With GGA-PBEsol, we obtain for Zr2Cd3 in R-3m a magnetic moment of 0.00 μB per formula unit.
With GGA-PBEsol, we obtain for BaSi₅ in P6/mmm a magnetic moment of 0.00 μB per formula unit.